We ran r²SCAN on tetragonal protactinium cobalt carbide (Pa2CoC2) (space group I4/mmm, no. 139) and found that its Pa 6d PDOS at EF (states/eV/Pa atom) is 0.31, its Pa 5f PDOS at EF (states/eV/Pa atom) is 0.59, its Co 3d PDOS at EF (states/eV/Co atom) is 0.27 and its C 2p PDOS at EF (states/eV/C atom) is 0.15.